Formula; Symmetry; System; Theory; Remark; Result
BaAgTeF; P4/nmm; -; r²SCAN+rVV10 and r²SCAN; -; "electron Frohlich coupling 1.28; electron polaron binding 32 meV; electron polaron mass 0.38 m_e; hole Frohlich coupling 2.41; hole polaron binding 62 meV"
N₄₀O₂₀Si₄₀ glass; -; Tl incorporated on the Si site (Tl_Si), average over sites, Fermi level at the valence band maximum, relative to hcp Tl and Si; r2SCAN meta-GGA; "the same calculation in HSE06 failed its lab check in oxides; a learned potential made the glass"; "formation energy (charge 0) 7.16 eV; formation energy (charge -1) 7.52 eV; formation energy (charge -2) 10.22 eV"
La3MnPt8; R3m; -; r2SCAN meta-GGA; -; "sizes of spin moments (with spin-orbit coupling, Mn) 4.45 μB; net spin moment (with spin-orbit coupling) 4.78 μB per formula unit"
Ti₂TcAl; Fm3̄m, no. 225; -; r2SCAN meta-GGA; -; formation energy -0.52 eV per atom
MnGeOSe; P2₁/c, no. 14; -; r2SCAN meta-GGA; -; "electron density of states mass 1.8 m_e; effective density of conduction states at 300 K 6.1e+19 per cm³; distance to the next conduction band of its spin 0.00 eV; hole mass 1.4 m_e; hole density of states mass 2.6 m_e; effective density of valence states at 300 K 1.1e+20 per cm³"
SnPN₃; P2₁, no. 4; -; HSE06 hybrid DFT; -; calculated band gap 3.65 eV
Rb3Tl3MgCl8; R-3m; -; r²SCAN+rVV10; -; formation energy -1.81 eV per atom
RbFeMo₂O₈; P3̄, no. 147; -; r²SCAN+U; -; bulk modulus 15 GPa
LuCo3CuC; P6/mmm; -; MACE-MPA-0 (machine-learned potential); -; formation energy -0.20 eV per atom
CaNiPt₃O₈; R3̄m, no. 166; evaluated at temperature T = 300 K; r²SCAN+U; -; "median free path (heat carriers) 110 nm; median speed (heat carriers) 3.3 km/s; median lifetime (heat carriers) 27 ps"
amorphous C80Si20 at 2.038 g/cm³; -; -; r²SCAN+rVV10; a learned potential made the glass; "Young's modulus 164 GPa; mean coordination 3.25; mean bond length 1.664 Å; formation energy 0.563 eV/atom; pressure -3.0 GPa"
Pt₃S₂Te₄; -; freestanding sheet; AM05; -; ionization energy 4.73 eV